Compound & Symmetry & Functional & Result \\
\hline
Mn2Pd7Au3 & Fmmm & r²SCAN & V_zz at the Mn nucleus -0.69 ×10²¹ V/m²; EFG asymmetry parameter η at the Mn site 0.15; absolute value of the nuclear quadrupole coupling constant of manganese 5.50 MHz; highest-frequency Mn NQR line 1.64 MHz \\
orthorhombic Co-Pd-Pt compound Co5PdPt6 & Cmmm & r²SCAN & V_zz at the Pd nucleus -2.75 ×10²¹ V/m²; EFG asymmetry parameter η at the Pd site 0.17; absolute value of the nuclear quadrupole coupling constant of palladium 43.9 MHz; highest-frequency Pd NQR line 13.1 MHz \\
alpha-Ce(SO4)2·4H2O & - & r²SCAN+rVV10 & V_zz at the Ce nucleus 14.6 ×10²¹ V/m²; EFG asymmetry parameter η at the Ce site 0.35; V_zz at the S nucleus -1.43 ×10²¹ V/m²; EFG asymmetry parameter η at the S site 0.67; absolute value of the nuclear quadrupole coupling constant of sulfur 2.39 MHz; highest-frequency S NQR line 1.28 MHz \\
rhombohedral Sc-Rh-Pt-Au compound Sc4Rh2PtAu & R-3m & r²SCAN & V_zz at the Rh nucleus -0.43 ×10²¹ V/m²; EFG asymmetry parameter η at the Rh site 0.00 \\
tetragonal calcium lanthanum magnesium nitride (CaLa2MgN) & P4/mmm & r²SCAN+rVV10 & V_zz at the N nucleus 2.11 ×10²¹ V/m²; EFG asymmetry parameter η at the N site 0.00; absolute value of the nuclear quadrupole coupling constant of nitrogen 1.04 MHz; highest-frequency N NQR line 0.781 MHz \\
NbFeP & Pnma & r²SCAN & V_zz at the Nb nucleus -5.34 ×10²¹ V/m²; EFG asymmetry parameter η at the Nb site 0.41; absolute value of the nuclear quadrupole coupling constant of niobium 41.3 MHz; highest-frequency Nb NQR line 6.79 MHz; V_zz at the Fe nucleus 2.07 ×10²¹ V/m²; EFG asymmetry parameter η at the Fe site 0.96 \\
monoclinic C15H18BrNO3 & P21 & r²SCAN+rVV10 & V_zz at the N nucleus -3.29 ×10²¹ V/m²; EFG asymmetry parameter η at the N site 0.05; absolute value of the nuclear quadrupole coupling constant of nitrogen 1.63 MHz; highest-frequency N NQR line 1.24 MHz; V_zz at the Br nucleus 73.7 ×10²¹ V/m²; EFG asymmetry parameter η at the Br site 0.11 \\
orthorhombic La-Zr-Co compound LaZrCo10 & Pmmm & r²SCAN & V_zz at the La nucleus 10.7 ×10²¹ V/m²; EFG asymmetry parameter η at the La site 0.65; absolute value of the nuclear quadrupole coupling constant of lanthanum 53.4 MHz; highest-frequency La NQR line 10.9 MHz; V_zz at the Zr nucleus 11.0 ×10²¹ V/m²; EFG asymmetry parameter η at the Zr site 0.04 \\
cubic barium hafnium titanium oxide (Ba2HfTiO6) & Fm-3m & r²SCAN & V_zz at the Ba nucleus 0.00 ×10²¹ V/m²; V_zz at the Hf nucleus 0.00 ×10²¹ V/m²; V_zz at the Ti nucleus 0.00 ×10²¹ V/m²; V_zz at the O nucleus 1.43 ×10²¹ V/m²; EFG asymmetry parameter η at the O site 0.00; absolute value of the nuclear quadrupole coupling constant of oxygen 0.888 MHz \\
monoclinic Y6C2PSe3 & C2/m & r²SCAN & V_zz at the C nucleus -0.31 ×10²¹ V/m²; EFG asymmetry parameter η at the C site 0.53; V_zz at the P nucleus -0.50 ×10²¹ V/m²; EFG asymmetry parameter η at the P site 0.65 \\
tetragonal zirconium nickel ruthenium antimonide (Zr2NiRuSb2) & I-42d & r²SCAN & V_zz at the Sb nucleus -6.57 ×10²¹ V/m²; EFG asymmetry parameter η at the Sb site 0.95; absolute value of the nuclear quadrupole coupling constant of antimony 86.3 MHz; highest-frequency Sb NQR line 23.0 MHz \\
TaW8Mo3 & C2/m & r²SCAN & V_zz at the Ta nucleus -1.49 ×10²¹ V/m²; EFG asymmetry parameter η at the Ta site 0.46; absolute value of the nuclear quadrupole coupling constant of tantalum 114 MHz; highest-frequency Ta NQR line 24.0 MHz \\